Computed values

C<sub>4</sub>S<sub>6</sub> [P2<sub>1</sub>/c], 6 GPa / rVV10 / hole mass (harmonic mean over directions): 0.821 m_e
MnNiIr<sub>2</sub> [P4/mmm] / r2SCAN meta-GGA / states at the Fermi level: 0.75 per eV per atom